Compound, Space group, Case, Theory, Remark, Result
NbV₂Fe₃, #123, -, DFT (r2SCAN), -, C_abs/V of a small sphere in water (400–700 nm) 11 μm²/μm³; C_abs/V of a small sphere in water (700–1350 nm) 4.7 μm²/μm³
Sc₆InSn, #123, -, DFT (r2SCAN), -, μ0M 0.29 T; spin polarisation at the Fermi level 65 %
Ba₂LaTaO₆, #14, -, DFT (r2SCAN), -, electron Fröhlich parameter αe 3.00; conduction-band polaron binding energy 199 meV; polaron effective mass m*p (electron) 1.6 m_0; hole Fröhlich parameter αh 6.51; average longitudinal optical (LO) phonon energy 63 meV
LuFe5P3, Pnma, -, DFT (r2SCAN), -, occupation n_5d per Lu atom 2.6; occupation n_4f per Lu atom 14; DOS-weighted average of E − EF over occupied Lu 4f states -5.00 eV; occupation n_3d per Fe atom 6.8; DOS-weighted average of E − EF over occupied Fe 3d states -3.04 eV; occupation n_3p per P atom 3.9
Cu₂TeSe, #160, -, DFT (r2SCAN), -, density of states at the Fermi level 0.80 per eV per atom
Ti₃O₃N₂, #63, "S replacing N, assuming phase equilibrium with the bulk decomposition products", r2SCAN with HSE06 band edges, further charges may be stable, ΔEf(q = 0) with the Fermi energy at the VBM 2.52 eV
Pd₆Sn₂Sb, #189, -, DFT (r2SCAN), -, Sn-site Vzz 16.0 ×10²¹ V/m²; Sn-site field-gradient asymmetry parameter 0.00; Sb-site Vzz 11.3 ×10²¹ V/m²; Sb-site field-gradient asymmetry parameter 0.00; modulus of the antimony nuclear quadrupole coupling e²Qq/h 148 MHz; maximum antimony nuclear quadrupole resonance (NQR) frequency 44.5 MHz
Sc₁₂MgFe₆, #204, -, DFT (r2SCAN), -, Fe-site field-gradient asymmetry parameter 0.56
Hf₃O (101̄0), #167, -, DFT (r2SCAN), -, surface energy 2.13 J m-2
CdZnOS, P4/nmm, -, DFT (r2SCAN), -, lowest optical phonon frequency at Γ (imaginary shown as negative) -150.2 cm⁻¹
BaMgCo₂F₈, #2, -, hybrid DFT (HSE06), -, electronic part of the relative permittivity (εel) 2.19; index of refraction 1.48; refractive index anisotropy (Δn) 0.061; sub-gap reflectivity R 0.037; electronic polarisability 11.5 Å³ per formula unit
Ca₃LaP₂N, #71, -, DFT (r2SCAN), -, C44 39.2 GPa; C55 31.8 GPa; C66 35.2 GPa
Na₂MgHgF₆, #146, -, WC, -, calculated minimum vertical band gap 3.049 eV
Ba₂Ca₂Sb₂O, #139, conduction electrons, HSE06 + SOC, -, absolute Seebeck coefficient S(T = 600 K) at doping level N = 1e+18 cm⁻³ -418 uV/K; absolute Seebeck coefficient S(T = 600 K) at doping level N = 1e+19 cm⁻³ -228 uV/K; absolute Seebeck coefficient S(T = 600 K) at doping level N = 1e+20 cm⁻³ -83 uV/K
CaRh₂Ga₂, #139, -, DFT (r2SCAN), -, bulk modulus 100 GPa
Ba₂SnS₃, #15, -, DFT (r2SCAN), -, hole conductivity effective mass (directional harmonic mean) 0.883 m_0; maximum phonon frequency at Γ (simulation cell) 245.9 cm⁻¹
Cs₃Pr₂ScSe₆, #12, -, r2SCAN+rVV10, 4f levels left out, hull distance 21 meV per atom; theoretical density 5.07 g/cm³
Ra2LaNbO6, C2/m, -, DFT (r2SCAN), -, effective mass of electrons 0.78 m_0
Ga₇Se₁₀, #155, "I replacing Se, Wyckoff position 9d at (0.59, 0, 0)", r2SCAN+rVV10 with HSE06 band edges, further charges may be stable, luminescence band width at room temperature for capture of a hole by the defect with charge -1 0.46 eV
SrLaAu₃ (101), #63, -, DFT (PBEsol), -, workfunction 2.96 eV
Na₂CuFeF₇, #9, -, hybrid DFT (HSE06), -, calculated band-gap energy 4.04 eV
Ba4GeSiS8, Pmc21, -, r2SCAN+rVV10, -, bulk modulus 40 GPa
LiBF₄, #152, -, DFT (r2SCAN), -, effective mass of holes in the c direction 44 m_0
Pt₂Sn₅, #166, -, DFT (r2SCAN), -, reflectivity at 450 nm 68 %; reflectivity at 550 nm 69 %; reflectivity at 633 nm 64 %; reflectivity at 650 nm 63 %